HSE06+BSE predicts that rhombohedral Br2Sr2Te (R-3m, No. 166) has a binding energy of the lowest zero-momentum exciton of 0.477 eV, an energy of the first bright exciton of 3.463 eV and a n_BSE(589 nm) of 2.249.